Computed values

When SrCa4La (P4/mmm) is calculated with r2SCAN meta-GGA, the energy above hull is 44 meV/atom, the cohesive energy is 2.30 eV/atom, the states at Fermi level is 0.92 per eV per atom, the unenhanced Sommerfeld coefficient is 13.08 mJ/(mol K²) and the density is 2.39 g/cm³.

We ran r²SCAN+rVV10 on BiSb3 (R-3m) and found that its energy above hull is 7 meV/atom, its cohesive energy is 2.73 eV/atom, its states at Fermi level is 0.08 per eV per atom, its unenhanced Sommerfeld coefficient is 0.72 mJ/(mol K²), its density is 7.40 g/cm³ and its formation energy with spin-orbit coupling is 0.017 eV/atom.